Computed values

Si4GeCSn2 (Pm) by MS-B86bl → volume of the unit cell (8 atoms) 169.1 Å³
trigonal Ga2 Ni1 Zn1 (P$\bar{3}$m1) by AM05 → volume of the unit cell 61.76 Å³, number of formula units Z 1
Na5AgAs2 (C2/m) by PBEsol+D3 → unit cell volume (Z = 2) 361.0 Å³, volume per atom 22.56 Å³
monoclinic Pu1 S4 Tl4 (C2/m) by r2SCAN+rVV10 → cell volume (18 atoms) 495.9 Å³
rhombohedral C4 Sc4 Te1 W1 (R$\bar{3}$m) by DFT (r2SCAN) → cell volume V (hexagonal axes) 422.1 Å³, number of atoms in the cell 30
monoclinic Cd1 Ge2 I6 (C2/m) by rVV10 → conventional cell volume (18 atoms) 660.0 Å³
monoclinic Bi2 Ge2 O7 (C2/m) by DFT (r2SCAN) → conventional cell volume (Z = 2) 324.5 Å³
rhombohedral Cl1 Li3 Se3 Te1 (R3m) by r2SCAN+rVV10 → cell volume (hexagonal axes, 24 atoms) 606.5 Å³